Computed values

AgF6GdRb2 [No. 225] was studied in DFT (r2SCAN), where its shortest Gd–F bond length equals 2.20 Å, its shortest Ag–F bond length equals 2.40 Å and its shortest Rb–F bond length equals 3.25 Å.
Within DFT (r2SCAN), Cu2Pd3Pt7 [No. 10] is found to have a total magnetic moment per atom of 0.00 μB per atom.
Within DFT (r2SCAN), RuSi3Sr [No. 107] is found to have an ω_p of 4.38 eV, an rms electron group velocity at E_F of 5.76 ×10⁵ m/s, a ρ_0λ product of 15.4 ×10⁻¹⁶ Ω m², a minimum plasma frequency of 3.87 eV, a maximum plasma frequency of 4.61 eV and a best-axis ρλ of 13.8 ×10⁻¹⁶ Ω m².
TlMnF4·H2O [No. 15] was studied in r2SCAN+U, where its hydrostatic pressure coefficient of the energy gap equals -92.0 meV/GPa, its calculated V(dE_g/dV) equals 2.37 eV, its volume dependence of the magnetic moment, ∂ln m/∂ln V equals 0.08 and its incompressibility K equals 25.7 GPa.
ZrAl3-type InPd3 [No. 139] was studied in DFT (r2SCAN), where its density ρ equals 11.26 g/cm^3, its formation energy with respect to competing phases equals -23 meV per atom, its atomization energy per atom equals 4.17 eV/atom and its N(E_F) equals 0.19 per eV per atom.
Mg on the Ca site in As2CaMg2 [No. 164] (Δμ at the growth limit of lowest defect ΔH_f) was studied in r2SCAN with HSE06 band edges, where its E_form (E_F at midgap) equals 0.35 eV.
Within r2SCAN+U, NiO6Pt3 [No. 65] (remark: has imaginary modes) is found to have a minimum phonon frequency (negative if imaginary) of -69 cm-1 and a highest phonon frequency ω_max of 789 cm-1.
Within DFT (r2SCAN), KS16V10 [No. 13] is found to have a largest local spin moment inside an integration sphere of 1.63 μB and an energy of the most stable non-altermagnetic spin configuration with respect to the most stable altermagnetic one of -6.2 meV per magnetic atom.
Within r2SCAN+rVV10, C4H7N2O3PZn [No. 19] is found to have an energy above the convex hull of 167 meV per atom, an atomization energy per atom of 4.56 eV/atom and a density ρ of 2.14 g/cm^3.
Within r2SCAN+rVV10, Sr9Cd4Bi8Te [Pbam] (temperature: 300) is found to have a Γ_4ph/Γ_total of heat-carrying phonons at 300 K (r2SCAN, BTE) of 13.9 % and a thermal-conductivity-weighted median phonon mean free path at 300 K from r2SCAN BTE calculations of 16.4 nm.
As4Ga2MgSi [No. 121] was studied in HSEsol, where its calculated direct gap E_g^dir equals 1.57 eV, its calculated band gap with SOC equals 1.49 eV, its density ρ equals 4.50 g/cm^3 and its formation energy with respect to competing phases equals 16 meV per atom.
Bi3GaTe6 [No. 36] was studied in r2SCAN+rVV10, where its average electron effective mass equals 0.26 mₑ.
Within r2SCAN+DMFT at 600 K with a fixed double counting, paramagnetic, CoLuTl2 [No. 51] (double counting: fixed, bands: r2scan, kelvin: 600) is found to have a band gap of the paramagnetic state from DMFT of 0.0 eV, a DMFT long-time local moment along one axis in the paramagnetic state, maximum over sites of 0.70 μB and a largest DMFT instantaneous on-site magnetic moment (z component) of 1.54 μB.
Within r2SCAN+rVV10 with HSE06 band edges, an O-for-S substitution in Al4P6S18 [No. 5] (Wyckoff position 4c at (0.08, 0.02, 0.76), growth conditions giving the defect its lowest formation energy) (remark: further charges may be stable) is found to have an E_form at the VBM (q = 0) of 0.68 eV.
KNpGeO5 [C2/c] was studied in DFT (r2SCAN), where its total magnetic moment per atom equals 0.00 μB per atom.
Within DFT (r2SCAN), Ag2Mn3S6 [No. 12] is found to have a worst-axis resistivity scaling figure of merit ρ_0 × λ of 102 ×10⁻¹⁶ Ω m² and a spin polarization of the current of 100 %.